DFT results

Calculations on Tl2PbMnBr6 (space group R-3, #148) with r²SCAN+U+rVV10 yield a conduction-band effective mass of 0.73 mₑ. With SOGGA11, we obtain for the point defect Nb(V)^{0} in NbV2Ga2 (space group P4/mbm, #127) (30-atom cell, from the pure elements) (remark: doubtful: it includes the strain energy of another functional's geometry) a defect formation energy of 0.02 eV. With r²SCAN, we obtain for ScCo2Zn4 (space group I4/mmm, #139) a minimum Co–Co interatomic distance of 2.41 Å, a minimum Zn–Zn interatomic distance of 2.47 Å and a nearest-neighbour Sc–Zn distance of 2.73 Å. With r²SCAN, we obtain for ruthenium monoboride (space group Immm, #71) a R at λ = 450 nm of 39 %, a R at λ = 550 nm of 37 %, a R at λ = 633 nm of 41 % and a R at λ = 650 nm of 42 %. With r²SCAN, we obtain for BaSi(BO3)2 (space group R-3, #148) a Ba RMS displacement per axis at 0 K of 0.037 Å, a Si RMS displacement per axis at 0 K of 0.041 Å, a B RMS displacement per axis at 0 K of 0.050 Å and an O RMS displacement per axis at 0 K of 0.055 Å. With r²SCAN, we obtain for Zr4InSiC2 (space group P-6m2, #187) a PDOS(EF) of zirconium 4d orbitals per eV per atom of Zr of 0.52, a PDOS(EF) of indium 5s orbitals per eV per atom of In of 0.025, a PDOS(EF) of indium 5p orbitals per eV per atom of In of 0.17, a PDOS(EF) of silicon 3p orbitals per eV per atom of Si of 0.28 and a PDOS(EF) of carbon 2p orbitals per eV per atom of C of 0.050. Calculations on CaCu5-type SrCu5 (space group P6/mmm, #191) with r²SCAN yield a CIELAB lightness L* of 82, a redness (a*) of 0.00, a CIELAB yellow-blue coordinate b* of 6 and a chroma (C*ab) of 6. With r²SCAN, we obtain for Ba4Mn2Ti2O11 (211) (space group P42/mmc, #131) a surface formation energy of 0.91 J/m^2. With r²SCAN, we obtain for a dilute Cu dopant in TiTaCN (space group P63mc, #186) a solution energy of Cu of 2.62 eV, a dissolution energy of copper at saturation of 2.62 eV, a ΔV per Cu atom of 1.1 Å³ and an enthalpy of solution at saturation relative to that from the pure element of 0.00 eV. With r²SCAN+rVV10, we obtain for C18H16N14O2Zn (space group P-1) a compression modulus of 30 GPa. With MVS, we obtain for ZrTiRu2N4 (space group Pmmm) a D(E) averaged from about 0.2 eV below to about 0.2 eV above EF of 0.560 states/eV per atom, a spin polarization near the Fermi level of -52.20 % and a maximum site-projected spin moment of 0.604 Bohr magnetons. With r²SCAN, we obtain for zinc gallium sulfide (space group P-42m, #111) an average volume per atom of 20.7 Å³ per atom. Calculations on Hf6NiSi2 (space group P-62m, #189) with r²SCAN yield an electric field gradient (EFG) Vzz at nickel nuclei of 9.44 ×10²¹ V/m², a (Vxx − Vyy)/Vzz at the Ni site of 0.00, a Ni NQCC (absolute value) of 37.0 MHz, a maximum nickel nuclear quadrupole resonance (NQR) frequency of 18.5 MHz, an electric field gradient (EFG) Vzz at silicon nuclei of 2.23 ×10²¹ V/m² and a (Vxx − Vyy)/Vzz at the Si site of 0.00. With r²SCAN+U, we obtain for Zn2Cr2O7 (space group Cm, #8) an electric field gradient (EFG) Vzz at zinc nuclei of -3.58 ×10²¹ V/m², a (Vxx − Vyy)/Vzz at the Zn site of 0.64, a Zn NQCC (absolute value) of 10.6 MHz and a maximum zinc nuclear quadrupole resonance (NQR) frequency of 2.97 MHz. Calculations on melt-quenched amorphous TiO2-SiO2 (molar ratio 59:41) with r²SCAN+rVV10 (remark: a learned potential made the glass) yield a mass density (ρ) of 3.016 g/cm3, a Young's modulus of 77.321 GPa, an average cation CN of 4.631, an average bond length d_avg of 1.788 Å and a formation energy of -3.126 eV/atom. Calculations on C10H6Cl6CuN2 (space group C2/c, #15) with HSE yield a computed smallest direct gap of 3.23 eV. Calculations on Hf2ZrTiSe8 (space group C2/m) with rVV10 yield a lowest zone-centre optic mode frequency (negative when imaginary) of -33.23 1/cm. With r²SCAN shifted to the HSE06 gap, we obtain for SrCuTeO6 (space group P312) a n⊥c (λ = 589 nm) of 3.19 and a refractive index along the c axis at 589 nm of 2.35. With r²SCAN+rVV10, we obtain for La4SnAs2Te (space group P2/m, #10) a mean energy of the filled tin 5p states measured from the Fermi level of -0.88 eV, an As 4s electron count per atom (filled states) of 1.5, a mean energy of the filled arsenic 4s states measured from the Fermi level of -10.12 eV, an As 4p electron count per atom (filled states) of 3.8, a mean energy of the filled arsenic 4p states measured from the Fermi level of -2.15 eV and a Te 5s electron count per atom (filled states) of 1.6. With r²SCAN, we obtain for LiHoW2O8 (space group P2/c, #13) a ⟨q_Bader⟩(Li) of 0.92 e, a ⟨q_Bader⟩(Ho) of 2.30 e, a ⟨q_Bader⟩(W) of 3.10 e and a ⟨q_Bader⟩(O) of -1.18 e. With r²SCAN+rVV10, we obtain for Rb3PaPu2Se6 (space group C2/m, #12) a density of states at the Fermi level of 0.80 per eV per atom. Calculations on a random substitutional alloy of FexLa1−xPd3 (x = 0.75) (space group Pm-3m, #221) with r²SCAN yield an average nearest-neighbor distance d(Fe–Pd) of 2.76 Å and an average nearest-neighbor distance d(La–Pd) of 2.89 Å. With r²SCAN, we obtain for Rb2Al2Si3O10 (space group Fdd2, #43) (at 300 K) a median mean free path of heat carriers of 1.6 nm, a median group velocity of heat-carrying phonons of 1.8 km s⁻¹ and a median phonon lifetime (heat-carrying modes) of 0.97 ps. With r²SCAN+rVV10 with the gap of HSE06, with independent particles, we obtain for BiPtSbO6 (space group P312, #149) an extinction coefficient κ of the film at a wavelength of 193 nm of 1.28 and a n (film, λ = 193 nm) of 2.68. Calculations on ScMnCoSi2 (space group I-4m2, #119) with r²SCAN + SOC yield a μ_orb of Co (spins ∥ a) of 0.036 Bohr magnetons. With PBEsol+DMFT, we obtain for Hf3Mn3GaSb2 (space group P-62m) a maximum PM-phase persistent d-shell moment of 2.970 Bohr magnetons and a largest instantaneous d-shell magnetic moment of 3.272 Bohr magnetons. Calculations on MgB12H9 (space group C2) with r²SCANh yield an average volume per atom of 11.8 Å³ per atom. With r²SCAN with HSE06 band edges, we obtain for the point defect C(O) in MgTeO4 (space group P2/c, #13) (site 4g at 0.28 0.4 0.07, in equilibrium with the phases into which the crystal would decompose) a defect formation energy of the +2 charge state for EF at the valence band edge of 4.19 eV, a defect formation energy of the +1 charge state for EF at the valence band edge of 4.63 eV, a defect formation energy of the 0 charge state for EF at the valence band edge of 6.96 eV, a defect formation energy of the -1 charge state for EF at the valence band edge of 10.55 eV and a defect formation energy of the -2 charge state for EF at the valence band edge of 13.81 eV. With r²SCAN, we obtain for Ca5Ir (space group Pnma, #62) a ΔHf of -0.24 eV/atom. With r²SCAN+rVV10, we obtain for NaNpBr5 (space group C2/c, #15) a net magnetization of 0.00 μB per atom. With r²SCAN + SOC, we obtain for positive charge carriers (holes) in CsCl-type ruthenium monosilicide (space group Pm-3m, #221) (remark: The undoped crystal's own electrons and holes change the coefficient by 10 μV/K or more up to 10²⁰ per cm³ at 300 K, up to 10²¹ at 600 K and up to 10²¹ at 900 K, and the second set's often at heavier doping and lower temperature too. Those values, of which some even have their sign reversed, hang on the overlap, and on giving electrons and holes the same relaxation time. HSE06 gives these bands no gap) a (S²σ/τ)_max at T = 300 K of 1.1 ×10¹⁰ W/(m K² s), a (S²σ/τ)_max at T = 600 K of 0.25 ×10¹⁰ W/(m K² s) and a (S²σ/τ)_max at T = 900 K of 0.013 ×10¹⁰ W/(m K² s). Calculations on Mo3Fe3CH2 (space group Fd-3m, #227) (double counting: fixed, bands: r2scan, kelvin: 300) with r²SCAN+DMFT at 300 K with a fixed double counting yield a smaller of the magnetic-ion shares of the valence and conduction band edge states in DMFT, taken as 0 when no gap exists or a wide band sets it of 0.00 %.